Calculated properties

Rb$_{2}$MgSe$_{2}$ [Ibam, no. 72] was studied in r²SCAN+rVV10 shifted to the HSE06 gap, where its refractive index extrapolated to infinite wavelength equals 1.93, its optical dielectric constant equals 3.72, its refractive index at 589 nm equals 2.00, its static electronic birefringence equals 0.029, its Δn(589 nm) equals 0.035 and its V$_{d}$ equals 17.

Within r2SCAN meta-GGA, NaSeO$_{4}$ [P-1, no. 2] (remark: doubtful) is found to have a direction-averaged hole mass m$_{h}$ (harmonic mean) of 7.505 mₑ.

Within r2SCAN meta-GGA, LaNi$_{2}$Al$_{9}$ [P6/mmm, no. 191] is found to have an Al 3p orbital occupancy per atom of 2.2 and an E$_{F}$-referenced center of mass of the occupied Al 3p partial DOS of -4.21 eV.

SrPtZn [P6$_{3}$/mmc, no. 194] was studied in r2SCAN meta-GGA, where its ΔH$_{f}$ equals -0.78 eV atom⁻¹.

Within r2SCAN meta-GGA, Y2RhSi3 [Fmmm] is found to have a bare Drude plasma energy of 2.30 eV, a minimum Drude plasma frequency over polarization directions of 2.14 eV, a lowest plasmon energy of 15.67 eV, a solar-weighted absorptance of an optically thick sample of 51 %, a luminous transmittance of a 10 nm thick film of 29 % and a spectral width of the indefinite-permittivity range of 0.00 eV.

AgBiSCl$_{2}$ [Cmcm, no. 63] was studied in r2SCAN meta-GGA, where its optical dielectric constant equals 6.29, its refr. index equals 2.51, its birefringence equals 0.256, its sub-bandgap reflectance equals 0.185, its clamped-ion polarisability equals 18.5 Å³ per formula unit and its maximum polar-mode LO frequency ω$_{LO}$ equals 310 1/cm.

Within r²SCAN+rVV10, amorphous Sc$_{2}$O$_{3}$-doped TiO$_{2}$ (6.4 mol% Sc$_{2}$O$_{3}$) (remark: a learned potential made the glass) is found to have an amorphous limit of thermal conductivity (Cahill–Pohl) at 300 K of 1.2 W/m·K, a Cahill-Pohl minimum thermal conductivity at high temperature of 1.5 W/m·K, a compressional wave velocity of 6.59 km/s and a transverse acoustic velocity of 3.52 km/s.

LaPt$_{4}$Pd [P6/mmm, no. 191] was studied in GGA-PBEsol, where its atomic volume equals 18.2 Å^3/atom.

Ba2MgAu [Amm2] was studied in r2SCAN meta-GGA, where its ⟨V$_{Bader}$⟩(Ba) equals 36.9 Å³, its ⟨V$_{Bader}$⟩(Mg) equals 29.6 Å³ and its ⟨V$_{Bader}$⟩(Au) equals 50.8 Å³.

Within r²SCAN+rVV10, KLuGeSe$_{3}$ [P2$_{1}$/m, no. 11] is found to have a ΔH$_{f}$ of -1.39 eV atom⁻¹.

Mg3HfTi2N6 [C2/m] was studied in HSE06 hybrid DFT, where its calculated band gap equals 1.51 eV.

AlI$_{3}$ [P2$_{1}$/c, no. 14] was studied in r²SCAN+rVV10, where its E above hull equals 0.0 meV/atom, its cohesive energy (E$_{coh}$) equals 2.76 eV atom⁻¹, its ρ equals 4.13 g/cm^3 and its formation energy per atom including spin-orbit coupling equals -0.718 eV atom⁻¹. Experimentally, it has a cohesive energy of 209 kcal/mol (298 K), a density of 3.98 g/cm³ (288 to 298 K) and a formation enthalpy of -315 kJ/mol, or -0.816 eV/atom (298 K).